At the r2SCAN meta-GGA level, Pd₃Sb (I4/mcm) shows a unit cell volume (Z = 4) of 265.0 Å³.

At the DFT (PBEsol) level, Mg₃YCu₃ (P6₃/m) shows a cell volume V of 254.9 Å³ and a number of atoms in the cell of 14.

At the r2SCAN meta-GGA level, LiHF₂ (lithium hydrogen difluoride) (R3̄m) shows a unit cell volume (hexagonal axes) of 99.36 Å³ and a number of formula units Z of 3.

According to DFT-LDA, CdVBiO₆ (P1̄) has a unit cell volume (Z = 2) of 232.9 Å³.